DFT results

r²SCAN predicts that hexagonal Ti₂Au₃C (space group P6₃/mmc) has a unit cell volume of 183.0 Å³ and a number of atoms in the cell of 12. PET-OMat-S (machine-learned potential) predicts that monoclinic ordered InGaS₂.₅Se₀.₅ (space group C2) has a unit-cell volume (20 atoms) of 429.1 Å³ and a volume per atom of 21.46 Å³. r²SCAN gives rhombohedral Hg₂Zn₃Se₃Te₂ (space group R3m) a cell volume (hexagonal axes) of 829.9 Å³ and a number of formula units Z of 3. r2SCAN+SOC predicts that BaPdCuGa (space group R3m) has a conventional cell volume (hexagonal axes, Z = 3) of 280.0 Å³. GGA-PBE gives orthorhombic Mn₂IrSi₂ (space group Pnnm) a cell volume (20 atoms) of 271.2 Å³. GGA-PBE gives orthorhombic TiSi (titanium monosilicide) (space group Cmmm) a cell volume V of 58.64 Å³ and a number of formula units Z of 2. PET-OMAD-S (machine-learned potential) predicts that trigonal InAl₂As₃ (space group P3m1) has a unit cell volume of 147.5 Å³, a number of formula units Z of 1 and a volume per atom of 24.59 Å³. r²SCAN predicts that cubic PaCo₂Sn (space group Fm3̄m) has a unit cell volume of 278.7 Å³, a number of formula units Z of 4 and a volume per atom of 17.42 Å³. r²SCAN predicts that cubic TaZn (space group Pm3̄m) has a unit-cell volume of 31.42 Å³, a number of formula units Z of 1 and a volume per atom of 15.71 Å³. r²SCAN gives rhombohedral Pt (platinum) (space group R3̄m) a unit-cell volume (hexagonal axes) of 138.2 Å³ and a number of atoms in the cell of 9. r²SCAN predicts that monoclinic ordered InP₀.₈Sb₀.₂ (space group Cm) has a conventional cell volume of 548.5 Å³ and a number of atoms in the cell of 20. PBE+D3(BJ) gives orthorhombic ordered WS₁.₅Se₀.₅ (space group Pmc2₁) a unit-cell volume (12 atoms) of 216.6 Å³. HSE gives tetragonal IrPt₂Zn (space group P4/mmm) a unit cell volume of 57.79 Å³, a number of atoms in the cell of 4 and a volume per atom of 14.45 Å³. HSE06+D3 predicts that monoclinic Hf₂ZrS₄Te₂ (space group C2/m) has a unit cell volume of 471.6 Å³ and a number of formula units Z of 2. r2SCANh predicts that MnGe23O48 (space group C2) has a cell volume V (Z = 2) of 1958 Å³ and a volume per atom of 13.60 Å³. rVV10 predicts that TaMo4Se10 (space group P1) has a conventional cell volume (Z = 1) of 321.6 Å³. HSE predicts that rutile (titanium(IV) oxide) has a volume of the unit cell (6 atoms) of 61.78 Å³. SevenNet-l3i5 (machine-learned potential) predicts that PdTl2Cl6 (space group Fm-3m) has a volume of the unit cell of 994.3 Å³ and a number of formula units Z of 4. GGA-PBE predicts that orthorhombic PtNiCu₂Al₄ (space group Pmmm) has a volume of the unit cell of 107.5 Å³ and a number of formula units Z of 1. r²SCAN predicts that IrAgAuZn6 (space group Cm) has a unit cell volume (18 atoms) of 261.8 Å³. r²SCAN gives stannite copper manganese tin sulfide a unit cell volume of 325.1 Å³ and a number of formula units Z of 2. r²SCAN gives orthorhombic Ti₂Mo₂CN₃ (space group Imm2) a conventional cell volume of 160.7 Å³, a number of atoms in the cell of 16 and a volume per atom of 10.05 Å³. r2SCAN+rVV10 gives monoclinic Na₂ZnSiS₄ (space group Pc) a conventional cell volume (16 atoms) of 343.0 Å³. rVV10 gives 3R-indium(II) selenide a unit cell volume (hexagonal axes) of 367.7 Å³, a number of atoms in the cell of 12 and a volume per atom of 30.64 Å³. PET-MAD-S 1.6 (machine-learned potential) predicts that tetragonal ordered InP₀.₄As₀.₄Sb₀.₂ (space group I4̄m2) has a conventional cell volume (20 atoms) of 570.1 Å³. rev-vdW-DF2 gives monoclinic PbGa₂Br₈ (space group C2/m) a unit cell volume (22 atoms) of 763.0 Å³ and a volume per atom of 34.68 Å³. HSE predicts that tetragonal double perovskite Sr₂CdWO₆ (space group I4/m) has a unit cell volume of 272.4 Å³ and a number of formula units Z of 2. SevenNet-0 (machine-learned potential) gives TiS (space group P-62m) a volume of the unit cell of 101.3 Å³ and a number of formula units Z of 3. r²SCAN predicts that tetragonal ThGaSi (space group P4̄m2) has a cell volume V (Z = 4) of 256.3 Å³ and a volume per atom of 21.36 Å³. GGA-PBEsol predicts that B3 beryllium monosulfide has a volume of the conventional unit cell of 113.2 Å³ and a number of atoms in the cell of 8. r²SCAN predicts that MnAlO3(OH) (space group Pm) has a cell volume (Z = 1) of 55.86 Å³ and a volume per atom of 7.980 Å³. PET-OMat-S (machine-learned potential) predicts that rhombohedral InCoF₆ (space group R3̄) has a conventional cell volume (hexagonal axes, Z = 3) of 329.6 Å³.